First-principles data

When ThIr4B4 [P4_2/n, no. 86] is calculated with r2SCAN meta-GGA, the density is 14.71 g/cc, the atomisation energy per atom is 7.21 eV per atom and the electronic DOS g(EF) is 0.30 per eV per atom.

When BaAl2TiO6 [P1, no. 1] is calculated with r²SCAN+U, the density is 3.92 g/cc and the signed distance to the hull of all other phases (positive above) is 139 meV/atom.

When CaMg2Bi2 [P-3m1] (at 1 GPa) is calculated with DFT-LDA, the conduction-band effective mass is 0.28 m₀.

When CaDyAlO4 [I4mm, no. 107] is calculated with r2SCAN meta-GGA, the ΔHf is -3.53 eV per atom.